DFT results

Calculations on HfZrFe2Ir2Al2 (space group P-4m2) with r²SCAN yield an average atomic basin volume of hafnium from Bader analysis of 11.8 Å³, an average atomic basin volume of zirconium from Bader analysis of 11.7 Å³, an average atomic basin volume of iron from Bader analysis of 14.7 Å³, an average atomic basin volume of iridium from Bader analysis of 25.8 Å³ and an average atomic basin volume of aluminum from Bader analysis of 6.3 Å³.

Calculations on RbHg2InS4 (space group I222) with r2SCAN+rVV10 yield an average atomic basin volume of rubidium from Bader analysis of 27.2 Å³, an average atomic basin volume of mercury from Bader analysis of 25.7 Å³, an average atomic basin volume of indium from Bader analysis of 18.4 Å³ and an average atomic basin volume of sulfur from Bader analysis of 30.7 Å³.

Calculations on Ba2Pr2Co4O11 (space group P2/m) with r2SCAN+U yield an average atomic basin volume of barium from Bader analysis of 21.3 Å³, an average atomic basin volume of praseodymium from Bader analysis of 16.0 Å³, an average atomic basin volume of cobalt from Bader analysis of 8.3 Å³ and an average atomic basin volume of oxygen from Bader analysis of 12.0 Å³.

With r²SCAN, we obtain for Y2NiIrAl4 (space group Amm2) an average atomic basin volume of yttrium from Bader analysis of 15.9 Å³, an average atomic basin volume of nickel from Bader analysis of 27.0 Å³, an average atomic basin volume of iridium from Bader analysis of 37.0 Å³ and an average atomic basin volume of aluminum from Bader analysis of 12.8 Å³.

Calculations on Sr2Ni2Cu (space group R-3m) with r2SCAN+rVV10 yield an average atomic basin volume of strontium from Bader analysis of 36.4 Å³, an average atomic basin volume of nickel from Bader analysis of 18.9 Å³ and an average atomic basin volume of copper from Bader analysis of 18.4 Å³.

With r2SCAN+rVV10, we obtain for Na2Pa2USe6 (space group C2/m) an average atomic basin volume of sodium from Bader analysis of 9.5 Å³, an average atomic basin volume of protactinium from Bader analysis of 21.8 Å³, an average atomic basin volume of uranium from Bader analysis of 22.3 Å³ and an average atomic basin volume of selenium from Bader analysis of 36.6 Å³.

With r2SCAN+rVV10, we obtain for C7H14ClN10O6Sm (space group P-1) an average atomic basin volume of samarium from Bader analysis of 15.2 Å³, an average atomic basin volume of carbon from Bader analysis of 6.2 Å³, an average atomic basin volume of oxygen from Bader analysis of 15.1 Å³, an average atomic basin volume of nitrogen from Bader analysis of 13.1 Å³, an average atomic basin volume of hydrogen from Bader analysis of 4.1 Å³ and an average atomic basin volume of chlorine from Bader analysis of 31.0 Å³.

With r²SCAN, we obtain for Ca4RhGe (space group C2/c) an average atomic basin volume of calcium from Bader analysis of 18.1 Å³, an average atomic basin volume of rhodium from Bader analysis of 42.4 Å³ and an average atomic basin volume of germanium from Bader analysis of 54.8 Å³.

With r2SCAN+rVV10, we obtain for C21H17AsO (space group P21) an average atomic basin volume of carbon from Bader analysis of 11.3 Å³, an average atomic basin volume of hydrogen from Bader analysis of 6.6 Å³, an average atomic basin volume of arsenic from Bader analysis of 23.8 Å³ and an average atomic basin volume of oxygen from Bader analysis of 14.5 Å³.

With r2SCAN+rVV10, we obtain for C6H9N3S3 (space group P63/m) an average atomic basin volume of carbon from Bader analysis of 8.3 Å³, an average atomic basin volume of hydrogen from Bader analysis of 5.8 Å³, an average atomic basin volume of nitrogen from Bader analysis of 14.5 Å³ and an average atomic basin volume of sulfur from Bader analysis of 24.8 Å³.

With r²SCAN, we obtain for Pt4Ge2Bi3 (space group C2/m) an average atomic basin volume of platinum from Bader analysis of 21.9 Å³, an average atomic basin volume of germanium from Bader analysis of 14.6 Å³ and an average atomic basin volume of bismuth from Bader analysis of 24.9 Å³.

With r²SCAN, we obtain for Zr4InC2Te (space group P-6m2) an average atomic basin volume of zirconium from Bader analysis of 14.2 Å³, an average atomic basin volume of indium from Bader analysis of 30.6 Å³, an average atomic basin volume of carbon from Bader analysis of 15.6 Å³ and an average atomic basin volume of tellurium from Bader analysis of 27.9 Å³.

With r²SCAN, we obtain for Co2Ni2Ir (space group C2/m) an average atomic basin volume of cobalt from Bader analysis of 10.2 Å³, an average atomic basin volume of nickel from Bader analysis of 10.4 Å³ and an average atomic basin volume of iridium from Bader analysis of 16.5 Å³.

With r²SCAN, we obtain for VAgSb (space group P4/nmm) an average atomic basin volume of vanadium from Bader analysis of 12.6 Å³, an average atomic basin volume of silver from Bader analysis of 22.2 Å³ and an average atomic basin volume of antimony from Bader analysis of 26.9 Å³.

Calculations on BaSr2Mg2 (space group P4/mbm) with r²SCAN yield an average atomic basin volume of barium from Bader analysis of 39.6 Å³, an average atomic basin volume of strontium from Bader analysis of 27.3 Å³ and an average atomic basin volume of magnesium from Bader analysis of 55.8 Å³.

With r2SCAN+U, we obtain for Fr2MnV2O6Br2 (space group Cmm2) an average atomic basin volume of francium from Bader analysis of 41.5 Å³, an average atomic basin volume of manganese from Bader analysis of 12.6 Å³, an average atomic basin volume of vanadium from Bader analysis of 7.9 Å³, an average atomic basin volume of oxygen from Bader analysis of 18.6 Å³ and an average atomic basin volume of bromine from Bader analysis of 38.7 Å³.